Calculated properties

1. SnPbTe2 (R3m, No. 160): r2SCAN+SOC (remark: The undoped crystal's own electrons and holes change the coefficient by 10 μV/K or more up to 10¹⁹ per cm³ at 300 K, up to 10²⁰ at 600 K and up to 10²⁰ at 900 K, and the second set's often at heavier doping and lower temperature too. Those values, of which some even have their sign reversed, hang on the gap, and on giving electrons and holes the same relaxation time. r2SCAN usually makes a gap too narrow. HSE06 gives these bands a gap of 0.16 eV) number density of carriers of each sign without doping at 300 K 4.3e+18 cm⁻³, number density of carriers of each sign without doping at 600 K 2.2e+19 cm⁻³, number density of carriers of each sign without doping at 900 K 5.6e+19 cm⁻³
2. Zr2TiPd4Sb4 (I-42m): HSE06+SOC number density of carriers of each sign without doping at 600 K 4.6e+16 cm⁻³, number density of carriers of each sign without doping at 900 K 1.4e+18 cm⁻³
3. Ag2CaGeSe4 (I222, No. 23): HSE06+SOC number density of carriers of each sign without doping at 300 K 2.2e+13 cm⁻³, number density of carriers of each sign without doping at 600 K 3.3e+16 cm⁻³, number density of carriers of each sign without doping at 900 K 5.4e+17 cm⁻³
4. IrSc3C4 (Immm, No. 71): r2SCAN+SOC (remark: The undoped crystal's own electrons and holes change the coefficient by 10 μV/K or more up to 10²¹ per cm³ at 300 K, up to 10²¹ at 600 K and up to 10²¹ at 900 K, and the second set's often at heavier doping and lower temperature too. Those values hang on the overlap, and on giving electrons and holes the same relaxation time. r2SCAN can close a real gap) number density of carriers of each sign without doping at 300 K 3.9e+21 cm⁻³, number density of carriers of each sign without doping at 600 K 4e+21 cm⁻³, number density of carriers of each sign without doping at 900 K 4.1e+21 cm⁻³
5. HgKSb (P63/mmc, No. 194): HSE06+SOC number density of carriers of each sign without doping at 300 K 5.2e+16 cm⁻³, number density of carriers of each sign without doping at 600 K 2e+18 cm⁻³, number density of carriers of each sign without doping at 900 K 8.8e+18 cm⁻³
6. irarsite (IrAsS) (P213, No. 198): r2SCAN+SOC number density of carriers of each sign without doping at 900 K 3.3e+15 cm⁻³
7. NaBeSb (P63/mmc): HSE06+SOC number density of carriers of each sign without doping at 900 K 4.4e+16 cm⁻³
8. Ca5P8 (C2/m): r2SCAN+SOC number density of carriers of each sign without doping at 900 K 3.5e+16 cm⁻³
9. Al4CoLa (Pmma, No. 51): r2SCAN+SOC (remark: The undoped crystal's own electrons and holes change the coefficient by 10 μV/K or more up to 10²⁰ per cm³ at 300 K, up to 10²¹ at 600 K and up to 10²¹ at 900 K, and the second set's often at heavier doping and lower temperature too. Those values, of which some even have their sign reversed, hang on the overlap, and on giving electrons and holes the same relaxation time. HSE06 gives these bands no gap) number density of carriers of each sign without doping at 300 K 5.6e+20 cm⁻³, number density of carriers of each sign without doping at 600 K 6.8e+20 cm⁻³, number density of carriers of each sign without doping at 900 K 8.4e+20 cm⁻³
10. AlBiSr2S5 (Cmc21, No. 36): r2SCAN+SOC number density of carriers of each sign without doping at 900 K 1.9e+15 cm⁻³